[DFT-r2SCAN] tetragonal AgGa5Se4S4 [P-42m, No. 111]: refractive index for light polarized perpendicular to the c axis = 2.510, refractive index for light polarized along the c axis = 2.498
[r2SCAN+U+rVV10] trigonal CdFe2I6Cl2 [P-3, No. 147]: E above hull = 158 meV/atom, mass density = 4.08 g/cm³, formation energy with SOC = -0.478 eV atom⁻¹
[r2SCAN+SOC] tetragonal Al2CTe [I-42d, No. 122], hole carriers (remark: The undoped crystal's own electrons and holes change the coefficient by 10 μV/K or more up to 10¹⁸ per cm³ at 900 K, and the second set's often at heavier doping and lower temperature too. Those values hang on the gap, and on giving electrons and holes the same relaxation time. r2SCAN usually makes a gap too narrow. HSE06 gives these bands a gap of 1.26 eV): Seebeck coefficient (1e+18 cm⁻³ doping, 300 K) = 550 uV/K, Seebeck coefficient (1e+19 cm⁻³ doping, 300 K) = 360 uV/K, Seebeck coefficient (1e+20 cm⁻³ doping, 300 K) = 204 uV/K, Seebeck coefficient (1e+21 cm⁻³ doping, 300 K) = 83 uV/K
[r2SCAN+SOC] Bi2Te3 [R3m], electrons (remark: The undoped crystal's own electrons and holes change the coefficient by 10 μV/K or more up to 10¹⁸ per cm³ at 300 K, up to 10¹⁹ at 600 K and up to 10²⁰ at 900 K, and the second set's often at heavier doping and lower temperature too. Those values hang on the gap, and on giving electrons and holes the same relaxation time. r2SCAN usually makes a gap too narrow. HSE06 gives these bands a gap of 0.25 eV): Seebeck coefficient (1e+18 cm⁻³ doping, 300 K) = -354 uV/K, Seebeck coefficient (1e+19 cm⁻³ doping, 300 K) = -223 uV/K, Seebeck coefficient (1e+20 cm⁻³ doping, 300 K) = -67 uV/K
[r2SCAN+rVV10] monoclinic AmBr2F [Cm, No. 8]: principal EFG component Vzz at the F site = -6.76 ×10²¹ V/m², F quadrupolar asymmetry parameter ηQ = 0.19
[DFT-HSE06] orthorhombic Sr3NbAs4 [Pnma, No. 62]: theoretical E_gap = 0.00 eV
[DFT-HSE06] CdIn2S4 [Fd-3m], (310) surface, ending in half a plane of InS2 over S, from the bulk band edges: surface ionization potential (IP) = 6.99 eV
[DFT-r2SCAN] triclinic Li6Pd2O7 [P-1, No. 2]: E above hull = 46 meV/atom, atomization energy per atom = 4.01 eV atom⁻¹, mass density = 4.31 g/cm³
[DFT-HSE06] tetragonal Zn2SnGeN4 [I-4, No. 82], (110) surface plane, terminated by ZnGeN2 over N, from the bulk band edges: surface electron affinity (EA) = 4.66 eV
[DFT-r2SCAN] monoclinic Mn3Al4Si2 [C2, No. 5]: C44 = 59.1 GPa, C55 = 70.0 GPa, C66 = 77.2 GPa, C15 = 4.1 GPa, C25 = -8.4 GPa, C35 = -0.4 GPa
[DFT-r2SCAN] amorphous B63H30N7 at 1.746 g/cm³ (remark: a learned potential made the glass): static dielectric constant ε0 = 6.758
[r2SCAN+U] cubic LiIn2MoF6 [Fm-3m, No. 225]: V/N = 14.5 Å3/atom
[DFT-PBEsol] CrS2 [Pa-3] (remark: without LO-TO splitting): highest optical phonon frequency at Γ = 348 1/cm
[DFT-PBEsol] Pb3Zn2SeTe4 [R3m], on the lattice of Hg3Zn2SeTe4: lowest optical phonon frequency at Γ (imaginary shown as negative) = -32.39 1/cm
[DFT-HSE06] tetragonal V2MoGe2 [P4/mbm, No. 127], (110)-plane biaxial strain: +1%: DOS within ~0.2 eV of EF = 0.535 states/eV per atom, energy difference ΔE with respect to the unstrained lattice = 3.109 meV/atom, average in-plane stress (σxx + σyy)/2 (tensile > 0) = 3.426 GPa
[DFT (LDA)] triclinic C16H4Br4N4 [P-1, No. 2] (remark: doubtful: it includes the strain energy of another functional's geometry): formation energy from the elements = 0.12 eV atom⁻¹